crystal & space group & system & theory & remark & result & lab value \\
\hline
Fe4Ir2InSi & P-4m2 & - & r2SCAN & - & nearest neighbours (Fe–Ir) 2.49 Å; nearest neighbours (Ir–Si) 2.49 Å; nearest neighbours (Fe–Fe) 2.53 Å; nearest neighbours (Fe–In) 2.67 Å & - \\
C$_{24}$H$_{20}$O$_{10}$S$_{2}$ & P$\bar{1}$ & - & HSE06 & - & calculated band gap 3.22 eV & - \\
In1 Pd2 Sb1 Ti2 & I$\bar{4}$2d & - & r2SCAN shifted to the HSE06 gap & - & refractive index at 589 nm (across c) 4.01; refractive index at 589 nm (along c) 3.76 & - \\
As3 Co2 Ta1 & Pnma & - & r2SCAN+rVV10 & - & formation energy -0.22 eV/atom & - \\
tetragonal PtS & - & - & HSE06 + spin-orbit coupling & - & undoped conductivity over relaxation time (900 K) 0.0012 ×10¹⁸ per Ω m s & - \\
Y2NiGa & P4/mmm & - & r2SCAN & - & wavelength (dip in reflectance) 440 nm; reflectance (dip in reflectance) 46 % & - \\
B4 ZnO & - & +1% uniaxial strain along [11-20] & LAK & - & calculated smallest direct gap 1.463 eV & unstrained ZnO (P63mc): band gap 3.3 eV (298 K) \\
ilmenite MgSnO$_{3}$ & - & interstitial H & HSE06 & - & transition level above valence band (+1/0) 4.47 eV; transition level below conduction band (+1/0) 0.04 eV & - \\
Li3 O4 Ta1 & C2/m & - & BLYP & - & formation energy -2.65 eV/atom & - \\
Cu1 S1 Te1 Y1 & P2$_{1}$/c & Cu-site vacancy, in the growth that favours it most & r2SCAN with HSE06 band edges & - & formation energy with Fermi level in mid gap 0.09 eV & - \\
As1 F1 Na2 Sr1 & P4/mmm & - & PET-MAD-S 1.6 (machine-learned potential) & - & volume 20.9 Å³/atom & - \\
Al1 Sc1 Zr1 & I4mm & - & r2SCAN+SOC & doubtful: it includes the strain energy of another functional's geometry & formation energy -0.34 eV/atom & - \\